DFT results

formula, space group, case, method, remark, result
ScZrRhPd, F-43m, -, r2SCAN, -, absorption of a small sphere in water (400 to 700 nm) 23 μm²/μm³; absorption of a small sphere in water (700 to 1350 nm) 6.2 μm²/μm³
TaNb4Cu4Si4, I4/m, "neutral Si vacancy, 26-atom cell, from the pure elements", r2SCAN, -, defect formation energy 3.68 eV
Tl3Ca2PaSe6, C2/m, -, HSE06, -, theoretical least direct gap 2.12 eV; theoretical band gap with spin-orbit coupling 1.96 eV; theoretical least direct gap with spin-orbit coupling 2.02 eV
Cs4HgSb2, R-3m, -, r²SCAN+rVV10, -, nearest neighbours (Hg–Sb) 2.66 Å; nearest neighbours (Cs–Sb) 3.78 Å; nearest neighbours (Cs–Hg) 3.94 Å
alpha-bismuth tantalate, -, holes in the valence band, r²SCAN + SOC, -, Seebeck coefficient at 600 K (doping 1e+18 per cm³) 757 μV/K; Seebeck coefficient at 600 K (doping 1e+19 per cm³) 559 μV/K; Seebeck coefficient at 600 K (doping 1e+20 per cm³) 362 μV/K; Seebeck coefficient at 600 K (doping 1e+21 per cm³) 171 μV/K
SrGeOSe2, P212121, "(011) surface, ending in Sr over Se, from the bulk band edges", r2SCAN, -, surface ionization energy 4.51 eV
ZrRhIn5, "P4/mmm, no. 123", -, r2SCAN, "metallic, and in good metals electrons carry most of the heat", electronic thermal conductivity by Wiedemann Franz at 300 K 36 W/(m K); bulk over shear modulus 2.40; longitudinal sound speed 4.17 km/s; transverse sound speed 2.15 km/s; mean sound speed 2.41 km/s; Debye temperature 258 K; minimum lattice thermal conductivity 0.61 W/(m K)
C26H34N4O6S2, P-1, -, r²SCAN+rVV10, -, energy of formation -0.26 eV per atom
(112) Zr5N2 surface, "C2/c, no. 15", -, r2SCAN, "on (112), nearest to Zr", barrier to splitting adsorbed H2O in r2SCAN 0.11 eV; transition-state energy for splitting H2O in r2SCAN -0.992 eV
NaScSeTe, "R3m, no. 160", -, PBEsol, -, mean electron mass 0.59 electron masses
YInSe2, R3m, -, r2SCAN, -, hole mass (harmonic mean over directions) 0.255 m_e
Fe4NiIrSi2, "P-4m2, no. 115", -, r2SCAN, -, theoretical band gap with spin-orbit coupling 0.00 eV
silicon-I, -, at a temperature of 600 K, r2SCAN, -, cubic forces at classical thermal displacements percent of harmonic 19; four phonon percent of heat carrying phonons scattering 15; tunnelling percent of conductivity 1
K2CuFeCl6, Fm-3m, -, r²SCAN+U, -, nearest neighbours (Fe–Cl) 2.42 Å; nearest neighbours (Cu–Cl) 2.47 Å; nearest neighbours (K–Cl) 3.46 Å
ZnAu2O4, I41/amd, -, r2SCAN, -, "electrons per atom (filled shells, Zn 3d) 9.9; band centre from the valence band top (filled shells, Zn 3d) -5.12 eV; electrons per atom (filled shells, Au 5d) 8.8; band centre from the valence band top (filled shells, Au 5d) -4.12 eV; electrons per atom (filled shells, O 2p) 5.0; band centre from the valence band top (filled shells, O 2p) -3.61 eV"
CuAu-ordered copper indium sulfide, "P-4m2, no. 115", -, r2SCAN, -, percent change of axes for 1 percent of volume (a) 0.32; percent change of axes for 1 percent of volume (c) 0.36
MgIrPtZn, "F-43m, no. 216", -, r2SCAN, -, density of states within about 0.4 eV of the Fermi level 0.276 states/eV per atom
AgAlSiO4, "R3c, no. 161", -, r²SCAN + SOC, -, valence spin splitting 18 meV; valence spin splitting coefficient α 0.12 eV Å; conduction spin splitting 0.00 meV
CaZnAl, "Pnma, no. 62", -, r2SCAN, -, elastic constant (C44) 57.3 GPa; elastic constant (C55) 32.7 GPa; elastic constant (C66) 31.2 GPa
MgZnSe2, P-4m2, "interstitial H, in the growth that favours it most", r²SCAN+rVV10 with HSE06 band edges, -, formation energy with Fermi level at valence band top (charge +1) 0.43 eV; formation energy with Fermi level at valence band top (charge -1) 3.92 eV
NbAs (103) (I4_1md) contact on NdAlO3 (11-20) (R-3c), -, -, r²SCAN+rVV10 with HSE06 band edges, this method failed a lab check: a barrier's change between two metals on one substrate; 4f levels left out, electron barrier 2.00 eV; hole barrier 3.67 eV
ordered Ag2Te0.75Se0.25, "P1, no. 1", -, r²SCAN + SOC, "The undoped crystal's own electrons and holes change the coefficient by 10 μV/K or more up to 10¹⁹ per cm³ at 600 K and up to 10²⁰ at 900 K, and the second set's often at heavier doping and lower temperature too. Those values, of which some even have their sign reversed, hang on the gap, and on giving electrons and holes the same relaxation time. r2SCAN usually makes a gap too narrow. HSE06 gives these bands a gap of 0.56 eV", "undoped Seebeck coefficient (third, 300 K) -18 μV/K; undoped Seebeck coefficient (third, 600 K) -21 μV/K; undoped Seebeck coefficient (third, 900 K) -26 μV/K"
ZnV2O6 (zinc metavanadate), "Pbcn, no. 60", "Cl_O center, Wyckoff position 8d at (0.08, 0.12, 0.6), chemical potential limit that minimizes the defect formation energy", r²SCAN with HSE06 band edges, -, formation energy with Fermi level in mid gap 1.46 eV
Ag2MgGeS4, "I-4, no. 82", -, r2SCAN, signs depend on the cell's orientation, electrons' part of the Pockels coefficient (r41) -1.25 pm/V; electrons' part of the Pockels coefficient (r63) -1.20 pm/V; electrons' part of the Pockels coefficient (r51) 0.50 pm/V; electrons' part of the Pockels coefficient (r13) 0.48 pm/V
RbCaF3 (110) (Pm-3m)/BP (110) (F-43m), -, -, r²SCAN+rVV10 with HSE06 band edges, -, valence offset (film less substrate) -5.81 eV; conduction offset (film less substrate) 0.96 eV
Cs2InCrI3Cl3, "Fmm2, no. 42", -, HISS, -, theoretical band gap 1.61 eV
BaMg3In9, "C2/m, no. 12", -, r2SCAN, -, unscreened plasma energy of free electrons 5.68 eV; least unscreened plasma energy over polarisations 5.25 eV; lowest plasmon 10.85 eV; plasmonic quality −ε1/ε2 at 633 nm 0.94; sunlight absorbed by an opaque piece 20 %; daylight through a 10 nm film 14 %
La2W2O9, P-1, "Zr on La's site, site 2i at 0.34 0.85 0.74, in the growth that favours it most", r²SCAN with HSE06 band edges, further charges may be stable, formation energy with Fermi level at valence band top (charge +1) -2.09 eV; formation energy with Fermi level at valence band top (charge 0) 1.51 eV
LaRh5P2, Immm, -, r2SCAN, -, bulk modulus 190 GPa
"WP2 (010) (Cmc2_1)/Co (10-11) (P6_3/mmc) stack, fit 3", -, -, r²SCAN+rVV10, -, work of separation 2.85 J/m²; shortest distance across 2.14 Å; contact potential 0.294 eV
Zr2Pd3Cu, "P4mm, no. 99", -, r2SCAN, -, plasma energy 4.0 eV; root mean square Fermi speed 0.59 ×10⁶ m/s; states of both spins at Fermi level 0.30 per eV per atom; electron phonon coupling lambda 0.17; transport electron phonon coupling 0.16; phonon energy below which half of the transport coupling lies 14 meV
AlCr3VSe8, "R3m, no. 160", -, r2SCAN, -, magnetisation 0.42 T